First-principles data

P4/mmm TaRu(110) on I-42d AgGaSe2(110) was studied in r2SCAN+rVV10 (remark: this method failed a lab check: work of separation), where its work of interfacial separation equals 2.47 J m⁻².
Pnnm RuAs2(010) on Imma MgB7(001) was studied in r2SCAN+rVV10, where its work of interfacial separation equals 2.19 J m⁻², its closest atomic contact across the interface equals 2.00 angstrom and its interfacial dipole shift equals 0.47 eV.
Within r2SCAN+rVV10, TiS2 (0001) deposited on ScVO4 (100) is found to have a work of interfacial separation of 0.320 J m⁻², a closest atomic contact across the interface of 2.92 angstrom and an interfacial dipole shift of -0.160 eV.
Within r2SCAN+rVV10, Au (111) deposited on TiN (100), lattice match 2 is found to have a work of interfacial separation of 1.62 J m⁻², a closest atomic contact across the interface of 2.73 angstrom and a contact potential of 2.36 eV.
Ti2AlN (0001) deposited on La2TiO5 (001) was studied in r2SCAN+rVV10 (remark: this method failed a lab check: work of separation), where its work of interfacial separation equals 2.30 J m⁻².
MoO3 (100) deposited on ZnSe (110) was studied in r2SCAN+rVV10, where its work of interfacial separation equals 0.28 J m⁻², its closest atomic contact across the interface equals 2.15 angstrom and its interfacial dipole shift equals 0.40 eV.
TaO2 (100) deposited on Ni2Si (001) was studied in r2SCAN+rVV10, where its work of interfacial separation equals 1.77 J m⁻², its closest atomic contact across the interface equals 1.92 angstrom and its contact potential equals 0.10 eV.
Within r2SCAN+rVV10, GeSe (100) deposited on ScPtSb (110) is found to have a work of interfacial separation of 0.914 J m⁻², a closest atomic contact across the interface of 2.47 angstrom and an interfacial dipole shift of 0.0582 eV.
Within r2SCAN+rVV10, InGaN2 (010) [wurtzite (10-10)] deposited on CaMoO4 (001) is found to have a work of interfacial separation of 0.782 J m⁻², a closest atomic contact across the interface of 2.29 angstrom and an interfacial dipole shift of 0.0970 eV.
Within r2SCAN+rVV10, BaSnO3 (110) deposited on In2Se3 (10-10) is found to have a work of interfacial separation of 0.71 J m⁻², a closest atomic contact across the interface of 1.85 angstrom and an interfacial dipole shift of -0.50 eV.
Ni3Se2 (01-12) deposited on Ni (110) was studied in r2SCAN+rVV10, where its work of interfacial separation equals 3.01 J m⁻², its closest atomic contact across the interface equals 2.36 angstrom and its contact potential equals 0.582 eV.
Within r2SCAN+rVV10, NaHoS2 (10-14) deposited on cubic La2O3 (110) is found to have a work of interfacial separation of 1.13 J m⁻², a closest atomic contact across the interface of 2.14 angstrom and an interfacial dipole shift of 2.15 eV.